1. Ni2AgCu3 (P4/mmm): PBEsol+DMFT electronic heat capacity coefficient 16.380 mJ/(mol K²)
2. Nb6C2O3N (Cm): PBEsol+DMFT electronic heat capacity coefficient 10.45 mJ/(mol K²)
3. Hf2N (P42/mnm): PBEsol, harmonic, at constant volume constant-volume heat capacity at 298 K (PBEsol, harmonic approximation) 63.0 J/(mol K)
4. FePd2Au2 (I4/mmm): r2SCAN energy above the convex hull 3 meV atom⁻¹, E_coh per atom 4.07 eV per atom, density of states at the Fermi level 0.40 per eV per atom, band value of the electronic specific heat coefficient 4.70 mJ/(mol K²), crystal density 14.12 g/cm^3, ΔEf with SOC -0.128 eV per atom
5. LaPd6In (P4/mmm): r2SCAN energy above the convex hull 19 meV atom⁻¹, E_coh per atom 4.51 eV per atom, density of states at the Fermi level 0.36 per eV per atom, band value of the electronic specific heat coefficient 6.72 mJ/(mol K²), crystal density 10.7 g/cm^3
6. LiInSi2O6 clinopyroxene: r2SCAN lattice vibrational entropy at 50 K 7 J/(mol K), lattice vibrational entropy at 100 K 32 J/(mol K), lattice vibrational entropy at 200 K 94 J/(mol K), lattice vibrational entropy at 298 K 152 J/(mol K), lattice vibrational entropy at 600 K 288 J/(mol K), lattice vibrational entropy at 1000 K 404 J/(mol K)
7. Sc6Mg5Sb (Cmmm): r2SCAN energy above the convex hull 44 meV atom⁻¹, E_coh per atom 3.15 eV per atom, density of states at the Fermi level 0.77 per eV per atom, band value of the electronic specific heat coefficient 21.7 mJ/(mol K²), crystal density 3.11 g/cm^3, ΔEf with SOC -0.208 eV per atom
8. Sr3Ga3Ge2TaO14 (P321): r2SCAN, harmonic, at constant volume harmonic heat capacity CV at 298 K (r2SCAN) 435 J/(mol K)
9. Pd6PtCu2 (P42/mnm): r2SCAN energy above the convex hull 18 meV atom⁻¹, E_coh per atom 4.29 eV per atom, density of states at the Fermi level 0.97 per eV per atom, band value of the electronic specific heat coefficient 20.61 mJ/(mol K²), crystal density 12.39 g/cm^3, ΔEf with SOC -0.056 eV per atom
10. Ni8Al (I4/mmm), (001) face, 5.2 Å slab: PBEsol+DMFT electronic heat capacity coefficient 237.06 mJ/(mol K²)
11. LaTaSe3 (C2/m): r2SCAN energy above the convex hull 88 meV atom⁻¹, E_coh per atom 5.42 eV per atom, density of states at the Fermi level 0.34 per eV per atom, band value of the electronic specific heat coefficient 3.95 mJ/(mol K²), crystal density 7.57 g/cm^3, ΔEf with SOC -1.519 eV per atom
12. CaCuAu (P-6m2): r2SCAN energy above the convex hull 83 meV atom⁻¹, E_coh per atom 3.62 eV per atom, density of states at the Fermi level 0.35 per eV per atom, band value of the electronic specific heat coefficient 2.46 mJ/(mol K²), crystal density 7.93 g/cm^3, ΔEf with SOC -0.494 eV per atom
13. Nb2ZnC (P63/mmc), +2% (10-10) biaxial strain: PBEsol+DMFT electronic heat capacity coefficient 2.724 mJ/(mol K²)
14. Mg2PdIn (P63/mmc): r2SCAN energy above the convex hull 0.0 meV atom⁻¹, E_coh per atom 2.94 eV per atom, density of states at the Fermi level 0.34 per eV per atom, band value of the electronic specific heat coefficient 3.24 mJ/(mol K²), crystal density 5.66 g/cm^3
15. MoVS3Te (P3m1): PBEsol+DMFT electronic heat capacity coefficient 28.872 mJ/(mol K²)
16. Sr8PdAu2 (C2/m): r2SCAN energy above the convex hull 21 meV atom⁻¹, E_coh per atom 2.74 eV per atom, density of states at the Fermi level 0.65 per eV per atom, band value of the electronic specific heat coefficient 16.8 mJ/(mol K²), crystal density 4.29 g/cm^3, ΔEf with SOC -0.439 eV per atom
17. Y2Pd3AuAl4 (P-4m2): r2SCAN energy above the convex hull 61 meV atom⁻¹, E_coh per atom 4.69 eV per atom, density of states at the Fermi level 0.60 per eV per atom, band value of the electronic specific heat coefficient 14.1 mJ/(mol K²), crystal density 7.13 g/cm^3, ΔEf with SOC -0.864 eV per atom
18. Sc2CoGaC (P4/mmm): r2SCAN energy above the convex hull 55 meV atom⁻¹, E_coh per atom 5.17 eV per atom, density of states at the Fermi level 0.49 per eV per atom, band value of the electronic specific heat coefficient 5.80 mJ/(mol K²), crystal density 5.04 g/cm^3
19. ThSiO4 (I41/amd): r2SCAN lattice vibrational entropy at 50 K 6.6 J/(mol K), lattice vibrational entropy at 100 K 26.4 J/(mol K), lattice vibrational entropy at 200 K 69.6 J/(mol K), lattice vibrational entropy at 298 K 106.8 J/(mol K), lattice vibrational entropy at 600 K 191.4 J/(mol K), lattice vibrational entropy at 1000 K 262.2 J/(mol K)
20. Sr2AuAs (Fm-3m): r2SCAN lowest q = 0 optical phonon frequency ν_opt (minus sign if imaginary) 64.61 1/cm, average linear thermal expansion coefficient at 300 K 17.97 ppm/°C, Grüneisen coefficient at a temperature of 300 K 1.715, constant-pressure heat capacity (Cp) at 300 K 100.64 J/(mol K), third-law entropy at 298.15 K 191.28 J/(mol K)
21. ScMgIn (P3m1): r2SCAN energy above the convex hull 42 meV atom⁻¹, E_coh per atom 3.06 eV per atom, density of states at the Fermi level 0.52 per eV per atom, band value of the electronic specific heat coefficient 3.66 mJ/(mol K²), crystal density 4.60 g/cm^3
22. Y2NiGe6 (Amm2): r2SCAN energy above the convex hull 24 meV atom⁻¹, E_coh per atom 4.56 eV per atom, density of states at the Fermi level 0.22 per eV per atom, band value of the electronic specific heat coefficient 4.68 mJ/(mol K²), crystal density 6.49 g/cm^3
23. CrFeSi (Cmmm): r2SCAN energy above the convex hull 106 meV atom⁻¹, E_coh per atom 4.39 eV per atom, density of states at the Fermi level 0.48 per eV per atom, band value of the electronic specific heat coefficient 3.42 mJ/(mol K²), crystal density 6.83 g/cm^3
24. Sr2Pd6Sn (C2/m): r2SCAN energy above the convex hull 35 meV atom⁻¹, E_coh per atom 4.09 eV per atom, density of states at the Fermi level 0.27 per eV per atom, band value of the electronic specific heat coefficient 5.67 mJ/(mol K²), crystal density 8.54 g/cm^3, ΔEf with SOC -0.594 eV per atom